## zinc aluminum tin arsenide (ZnAlSn<sub>2</sub>As<sub>4</sub>) (space group I-42m, No. 121)
r2SCAN+rVV10 results
imaginary dielectric function ε<sub>2</sub> (interband only) at 0.5 eV: 5.3
imaginary dielectric function ε<sub>2</sub> (interband only) at 0.75 eV: 7.4
imaginary dielectric function ε<sub>2</sub> (interband only) at 1 eV: 6.0
imaginary dielectric function ε<sub>2</sub> (interband only) at 1.25 eV: 2.9
imaginary dielectric function ε<sub>2</sub> (interband only) at 1.5 eV: 4.6
imaginary dielectric function ε<sub>2</sub> (interband only) at 2 eV: 1.9

## Ti<sub>2</sub>SeS<sub>3</sub> (space group Pm, No. 6)
r2SCAN+rVV10 results
imaginary dielectric function ε<sub>2</sub> (interband only) at 3 eV: 5.2
imaginary dielectric function ε<sub>2</sub> (interband only) at 5 eV: 9.6

## YMgPt<sub>6</sub> intermetallic (space group P4/mmm, No. 123)
r²SCAN results
imaginary dielectric function ε<sub>2</sub> (interband only) at 0.5 eV: 53
imaginary dielectric function ε<sub>2</sub> (interband only) at 0.75 eV: 49
imaginary dielectric function ε<sub>2</sub> (interband only) at 1 eV: 36
imaginary dielectric function ε<sub>2</sub> (interband only) at 1.25 eV: 30
imaginary dielectric function ε<sub>2</sub> (interband only) at 1.5 eV: 23
imaginary dielectric function ε<sub>2</sub> (interband only) at 2 eV: 21

## RuCeB2 (space group Pnma, No. 62)
r²SCAN results
imaginary dielectric function ε<sub>2</sub> (interband only) at 0.5 eV: 28
imaginary dielectric function ε<sub>2</sub> (interband only) at 0.75 eV: 31
imaginary dielectric function ε<sub>2</sub> (interband only) at 1 eV: 40
imaginary dielectric function ε<sub>2</sub> (interband only) at 1.25 eV: 36
imaginary dielectric function ε<sub>2</sub> (interband only) at 1.5 eV: 28
imaginary dielectric function ε<sub>2</sub> (interband only) at 2 eV: 21